{"formula": "triclinic C9H9ClN2O2", "sg": "P-1", "case": "+1.6% biaxial strain parallel to (001)", "xc": "r2SCAN+D3(BJ)", "longest distance from Cl to its first shell of neighbours [Å]": 1.747, "strain normal to the (001) plane [%]": -1.615}